Simulation summary

Within rVV10, SbP₃O₄F₄ (space group P1, triclinic) is found to have a unit cell volume of 193.3 Å³ and a number of atoms in the cell of 12.
ordered Nb₀.₇₅Ta₀.₂₅O₂ (space group C222, orthorhombic) was studied in PET-OMAD-S (machine-learned potential), where its unit cell volume equals 284.0 Å³ and its number of atoms in the cell equals 24.
Hf₆CoBi₂ (space group P-62m, hexagonal) was studied in r²SCAN, where its unit cell volume equals 191.1 Å³, its number of atoms in the cell equals 9 and its volume per atom equals 21.23 Å³.
Li₂TiV₂O₅ (space group C2/m, monoclinic) was studied in r²SCAN, where its unit cell volume equals 353.6 Å³, its number of atoms in the cell equals 40 and its volume per atom equals 8.840 Å³.
Within r²SCAN+D4, Sr2CaB2O6 (space group C2/m) is found to have a unit cell volume of 273.8 Å³ and a number of formula units Z of 2.
K₂ZrTaO₆ (space group Fm-3m, cubic) was studied in MACE-MPA-0 (machine-learned potential), where its unit cell volume (Z = 4) equals 566.6 Å³ and its volume per atom equals 14.17 Å³.
Within PBEsol, RuCuAl4 (space group P4/mmm) is found to have a unit cell volume of 98.04 Å³, a number of atoms in the cell of 6 and a volume per atom of 16.34 Å³.
Within PBEsol, TaGeSi (space group C2, monoclinic) is found to have a unit cell volume (18 atoms) of 271.8 Å³ and a volume per atom of 15.10 Å³.
Ti₂NiSi₂ (space group P4/mbm, tetragonal) was studied in optB88-vdW, where its unit cell volume equals 139.9 Å³ and its number of atoms in the cell equals 10.
TaPt₆Sn (space group P4/mmm, tetragonal) was studied in HSE06, where its unit cell volume (Z = 1) equals 127.2 Å³ and its volume per atom equals 15.90 Å³.
Within r²SCAN, K₂HoWO₄(PO₄) (space group Ibca, orthorhombic) is found to have a unit cell volume of 1636 Å³ and a number of formula units Z of 8.
Within r²SCAN, Na₂AuH₅ (space group I4mm, tetragonal) is found to have a unit cell volume of 196.6 Å³, a number of atoms in the cell of 16 and a volume per atom of 12.29 Å³.
Within PET-MAD-S 1.6 (machine-learned potential), ordered Sn₀.₅Ge₀.₅As (space group I-42d, tetragonal) (remark: doubtful: it relaxed to a cell whose proportions differ from the given one's by over 8%) is found to have a unit cell volume (16 atoms) of 409.8 Å³ and a volume per atom of 25.61 Å³.
B₂NP (space group P3m1, trigonal) was studied in rev-vdW-DF2, where its unit cell volume (4 atoms) equals 35.38 Å³.
Within r²SCAN, Ag₈Zn₂Ga (space group C2/m, monoclinic) is found to have a unit cell volume of 365.0 Å³ and a number of formula units Z of 2.
Nb₄InB₂P (space group P-6m2, hexagonal) was studied in PET-OMAD-S (machine-learned potential), where its unit cell volume (8 atoms) equals 120.7 Å³.
HfO2 (space group Pa-3) was studied in vdW-DF3-opt2, where its unit cell volume equals 137.0 Å³ and its number of formula units Z equals 4.
Within PBEsol, langasite-type Ca₃Al₃Si₂TaO₁₄ is found to have a unit cell volume (Z = 1) of 271.3 Å³.
La2Cu5Zn12 (space group R-3m) was studied in r²SCAN, where its unit cell volume (hexagonal axes, 57 atoms) equals 888.1 Å³ and its volume per atom equals 15.58 Å³.
CaYGe₂ (space group Cmcm, orthorhombic) was studied in r²SCAN, where its unit cell volume equals 412.0 Å³, its number of atoms in the cell equals 16 and its volume per atom equals 25.75 Å³.
Within r²SCAN, Nb₃WAl₂ (space group P4/mmm, tetragonal) is found to have a unit cell volume of 100.5 Å³ and a number of atoms in the cell of 6.
osbornite (TiN) was studied in revTPSS, where its unit cell volume equals 75.76 Å³, its number of atoms in the cell equals 8 and its volume per atom equals 9.470 Å³.
NaLa2TlTe4 (space group P2/m) was studied in HSE06, where its unit cell volume equals 294.2 Å³ and its number of atoms in the cell equals 8.
Within r²SCAN, NaAuSb (space group Pnma, orthorhombic) is found to have a unit cell volume (Z = 4) of 283.4 Å³.